Simulation summary

PBEsol+D3(BJ) predicts that RbNa2BN2 (I4/mmm, tetragonal) has a bulk modulus K of 53 GPa.
r2SCAN+U gives Li2FeCr(PO4)2 (P21/m) a separation of the two highest valence bands in the VBM spin channel of 1.08 eV.
r2SCAN shifted to the HSE06 gap + spin-orbit coupling predicts that PbZrCl6 (C2/m, monoclinic) has a nb(589 nm) of 1.98, a refractive index n for 589 nm light polarised at 24° to the c axis of 2.09 and a n(589 nm) at 39° from the a axis of 2.18.
PET-OMat-S (machine-learned potential) gives ScCuNiSn (F-43m, cubic) a lowest optical-branch frequency at the BZ center (negative for an imaginary mode) of 109.5 cm-1.
DFT (PBEsol) gives RbSc2Cl7 (Cmmm, orthorhombic) ((001) biaxial strain, ε∥ = +3%, ε⊥ = 0) a calculated minimum direct band gap of 2.496 eV.
r2SCAN+rVV10 predicts that Ag2AsSe3 (Imm2, orthorhombic) has a 11 component of the elastic stiffness tensor in Voigt notation of 115 GPa, a 12 component of the elastic stiffness tensor in Voigt notation of 38.9 GPa, a 13 component of the elastic stiffness tensor in Voigt notation of 55.6 GPa, a 22 component of the elastic stiffness tensor in Voigt notation of 62.6 GPa, a 23 component of the elastic stiffness tensor in Voigt notation of 36.8 GPa and a 33 component of the elastic stiffness tensor in Voigt notation of 40.1 GPa.
r2SCAN meta-GGA predicts that Ta3Nb2Rh (P4/mmm, tetragonal) (-0.75% biaxial strain parallel to (001)) has a density of electronic states g(E) within roughly 0.2 eV on either side of the Fermi level of 0.806 states/eV per atom, an energy relative to the unstrained structure of 1.969 meV atom⁻¹ and a ⟨σ∥⟩ (tension positive) of -2.346 GPa.
sX-LDA gives Sc2In2P3F3 (C2, monoclinic) a calculated energy band gap of 0.86 eV.
r2SCAN meta-GGA predicts that ScZr2(100) (Cmcm, orthorhombic) (top layer Sc, then Zr) has a vacuum work function of 3.09 eV.
r2SCAN+U predicts that RbInUBr6 (P-31c) has an onset of opposite-spin states below the top of the valence band of 0.22 eV and an opposite-spin conduction band edge above the CBM of 0.99 eV.
PBEsol+DMFT gives Ta2VS6 (P-31m, trigonal) a maximum dynamically screened moment of a d shell in the paramagnetic state of 1.654 μB and a maximum instantaneous local moment of a d shell of 2.289 μB.
r2SCAN+rVV10 gives a-Hf-Y-Ta-La-O (cation ratio Hf:Y:Ta:La = 40:28:27:5) (remark: a learned potential made the glass) a Cahill-Pohl lower limit to the thermal conductivity at 300 K of 0.88 W m-1 K-1, a Cahill-Pohl minimum thermal conductivity at high temperature of 0.97 W m-1 K-1, a longitudinal acoustic (LA) sound velocity vLA of 4.74 km s⁻¹ and a vT of 2.45 km s⁻¹.